Co2Nb2SiGe in P2_1/m, #11 (superlattice period 2 + 2) was studied in BEEF-vdW, where its DOS near E_F (about ±0.4 eV) equals 0.590 states/eV per atom.
Cu2AgAsTe4 in I-42m, #121 was studied in PET-OMAD-S (machine-learned potential), where its min. optical phonon freq. at Γ (imag. as negative) equals 31.39 cm^-1.
Cu2GeS3 in Cmc21 was studied in r2SCAN, where its B/G equals 2.20, its longitudinal speed of sound equals 5.41 km s⁻¹, its v_t equals 2.88 km s⁻¹, its mean sound speed equals 3.22 km s⁻¹, its Debye temperature T_D equals 363 K and its minimum lattice thermal conductivity equals 0.89 W/(m K). As measured, Cu2GeS3 (Cc) has a Debye temperature of 254 K (300 K). As measured, Cu2GeS3 (high-temperature cubic, F-43m) has a longitudinal speed of sound of 5.66 km/s (polycrystal, ultrasonic).
Within r2SCAN+U and HSE06, FeH6P3O12 in R-3c, #167 is found to have a frequency of the most intense IR-active phonon of 3619 cm^-1, an I_IR of the strongest band of 3402 km/mol, a combined IR intensity of all vibrational modes of 16226 km/mol and a highest infrared-active longitudinal optical mode frequency of 3642 cm^-1.
Pd15ZrY4 in P4/mmm, #123 was studied in r2SCAN, where its Y 4d partial density of states at the Fermi level per eV per Y atom equals 0.33, its Zr 4d partial density of states at the Fermi level per eV per Zr atom equals 0.46 and its Pd 4d partial density of states at the Fermi level per eV per Pd atom equals 0.090.
Within HSE06, SnNpTlBr6 in P-31c, #163 is found to have a computed E_g^dir of 3.34 eV.
Ba3PdSn2O9 in P-3m1 was studied in r2SCAN, where its highest infrared-active longitudinal optical mode frequency equals 758 cm^-1.
RbSeO2F in P2_1/m, #11 was studied in r2SCAN, where its formation energy per atom equals -1.65 eV per atom.
Within HSE12s, IrBaO2 in Cmcm, #63 (+2% biaxial strain parallel to (010)) is found to have a DOS near E_F (about ±0.2 eV) of 0.374 states/eV per atom, a strain energy E_s of 7.321 meV/atom and an average in-plane stress (tensile positive) of 3.279 GPa.
Within HSE06, BaNiF6 in R-3m is found to have an average volume per atom of 13.8 A^3/atom.
Ir3Co3Ta2 in Pmmm, #47 was studied in r2SCAN+SOC, where its Ta orbital magnetic moment (spin quantization axis along a) equals -0.008 μ_B and its Ta orbital moment for magnetization along the b axis equals -0.006 μ_B.
In2MnCdCl6 in R-3, #148 was studied in r2SCAN+U+rVV10, where its V_zz(In) equals 2.26 ×10²¹ V/m², its EFG asymmetry parameter η at the In site equals 0.01, its unsigned quadrupole coupling constant (QCC) of In equals 42.2 MHz, its highest pure quadrupole resonance frequency of indium equals 7.03 MHz, its V_zz(Cl) equals 9.32 ×10²¹ V/m² and its EFG asymmetry parameter η at the Cl site equals 0.09.
AuRh6Sc5 in Immm, #71 was studied in r2SCAN, where its stiffness coefficient c11 equals 234 GPa, its stiffness coefficient c12 equals 136 GPa, its stiffness coefficient c13 equals 104 GPa, its stiffness coefficient c22 equals 208 GPa, its stiffness coefficient c23 equals 135 GPa and its stiffness coefficient c33 equals 228 GPa.
Within r2SCAN, Nb at infinite dilution in TiGeSi in C2/c, #15 (remark: it replaces Ti; with a chemical potential of -1.54 eV for the replaced atom) is found to have a solution energy relative to the elemental solute of -1.52 eV.
Within HSE06, Fr4MnSb2Cl12 in R-3m is found to have a computed E_g of 3.37 eV.
W2TiCoS6 in P-6m2, #187 was studied in r2SCAN+rVV10, where its average volume per atom equals 16.3 A^3/atom.
Within r2SCAN+rVV10, P63/mmc Ru(10-10) on Pmmn Cu3Al(021) is found to have a work of interfacial separation of 4.79 J/m2, a shortest nearest-neighbor distance across the interface of 2.61 Å and a contact potential difference (CPD) of 0.161 eV.
Within r2SCAN+rVV10, Au2BaSiS4 in I222, #23 is found to have a band-gap shift per unit pressure of -129 meV/GPa, a computed ∂E_g/∂(ln V) of 4.73 eV, a computed change in the smallest direct energy gap per unit volumetric strain of 5.60 eV and a modulus of hydrostatic compression of 36.7 GPa.
Ga4Cu4Hf3 in Immm, #71 was studied in r2SCAN, where its ħω_p (r²SCAN) equals 3.54 eV, its electrical resistivity of a square nanowire 8 nm wide at room temperature (r2SCAN) equals 38.2 uOhm cm, its Ziman resistivity ρ_e-ph at T = 77 K (r²SCAN) equals 5.26 uOhm cm, its r2SCAN Drude scattering time τ at room temperature equals 14.3 fs, its phonon-limited (1/ρ)(dρ/dT) at room temperature from r2SCAN equals 0.351 % per K and its resistivity anisotropy ρ_max/ρ_min (r2SCAN) equals 1.70.
Within r2SCAN, La2MgIn2 in C2/m is found to have a net magnetization of 0.10 μB/atom.
scandium(III) telluride (10-2) in P2_1/m, #11 (terminated by Te over ScTe, from the bulk band edges) was studied in HSE06, where its surface ionization potential equals 5.41 eV.
Within r2SCAN with HSE06's shift, Si0.7Al0.3O0.83N0.68 glass (remark: a learned potential made the glass) is found to have a computed Tauc gap of 5.32 eV and a refractive index (633 nm) of 1.783.
Within vdW-DF, cubic perovskite SrFeO3 in Pm-3m (+4.5% uniaxial strain along [001]) is found to have a min. optical phonon freq. at Γ (imag. as negative) of -86.40 cm^-1.
Within r2SCAN+D4, gold(I) iodide in P4_2/ncm, #138 is found to have a sliding barrier ΔE_slide of 4.64 meV Å⁻².